Calculated properties

crystal	symmetry	case	theory	remark	result
w-AlN	-	aluminum-site lithium adjacent to aluminum-site lithium (Li(Al)–Li(Al))	HSE06 hybrid DFT	Li_Al–Li_Al(-4) may not be converged; Li_Al–Li_Al can rearrange into a lower defect	complex binding energy for Li(Al)^{-2} + Li(Al)^{-2} → (Li(Al)–Li(Al))^{-4} (energy cost of separating the pair) -2.31 eV
CaF2	Fm-3m, #225	calcium-site yttrium adjacent to a calcium monovacancy (Y(Ca)–V(Ca))	r2SCAN meta-GGA	the host may rearrange around Y_Ca–v_Ca(+1); the host may rearrange around v_Ca(0)	complex binding energy for Y(Ca)^{+1} + V(Ca)^{0} → (Y(Ca)–V(Ca))^{+1} (energy cost of separating the pair) 0.37 eV
4H-SiC	P63mc	B on C's site next to S on C's site	HSE06 hybrid DFT	-	complex binding energy for E_F at the VBM (energy cost of separating the pair) 0.31 eV; complex binding energy for E_F at midgap (energy cost of separating the pair) 1.00 eV; complex binding energy for E_F at the CBM (energy cost of separating the pair) 0.34 eV; complex binding energy for neutral defects (energy cost of separating the pair) 2.81 eV
wurtzite BeO	P63mc	B on Be's site next to F on O's site	HSE06 hybrid DFT	B_Be–F_O(-4) can rearrange into a lower defect; B_Be–F_O(-4) may not be converged; B_Be–F_O can rearrange into a lower defect; B_Be(-4) can rearrange into a lower defect; B_Be(-4) may not be converged; some electrons of F_O(-3) may be the host's own	complex binding energy for E_F at the CBM (energy cost of separating the pair) -0.12 eV